First-principles data

formula  space group  functional  energy above hull [meV/atom]  cohesive energy [eV/atom]  states at Fermi level [per eV per atom]  unenhanced Sommerfeld coefficient [mJ/(mol K²)]  density [g/cm³]  formation energy with spin-orbit coupling [eV/atom]
Ge2SnSr2  Cmmm  r²SCAN  36  3.55  0.29  3.45  5.17  -0.627